DFT results

Task: estimate the r2SCAN+U result for trigonal TlPu2I6 [P-31m].
Answer: saturation magnetisation μ_0M_s 0.30 T

Q: What does PBE0 give for the (V_Zr + Ta_Zr) complex in monoclinic ZrO2 (remark: the host may rearrange around Ta_Zr–v_Zr(+1); the host may rearrange around Ta_Zr–v_Zr(0))?
A: The ε(+/0) − E_v is 2.10 eV.